Computed values

Crystal  Space group  Case  Theory  Result
Ni3Pt4Cu  Pmma  -  r2SCAN  volume 13.2 Å³/atom
YMgAlSe4  Imma  -  r2SCAN+rVV10  field gradient Vzz (Al) -0.70 ×10²¹ V/m²; field gradient's asymmetry (Al) 0.72; quadrupole coupling size (Al) 2.47 MHz; highest NQR line (Al) 0.684 MHz
Rb2Se2  P-62m  -  r2SCAN+rVV10  energy above hull 14 meV/atom; cohesive energy 2.87 eV/atom; density 3.58 g/cm³
double perovskite La2MgPtO6  -  point defect F_O, site 4e at 0.34 0.21 0.04, in the growth that favours it most  r2SCAN with HSE06 band edges  formation energy with Fermi level at valence band top (charge +1) -0.29 eV; formation energy with Fermi level at valence band top (charge 0) 1.79 eV; formation energy with Fermi level at valence band top (charge -1) 4.44 eV
TiVWMo3  P21/m  -  r2SCAN  states at the Fermi level 0.66 per eV per atom
Fe (110) on Mo2C (101) (ζ-Fe2N structure)  -  -  r2SCAN+rVV10  spacing 1.52 Å
YNbGe  P4/nmm  -  PET-OMat-S (machine-learned potential)  lowest optical phonon at the zone centre (negative if imaginary) 102.8 cm⁻¹
interface of In0.5Al0.5P0.125Sb0.875 with GaSb grown on GaSb(001)  -  -  HSE06+SOC  electron barrier from the first layer into the second -0.334 eV; hole barrier from the first layer into the second -0.159 eV; calculated first layer's gap 1.082 eV; calculated second layer's gap 0.589 eV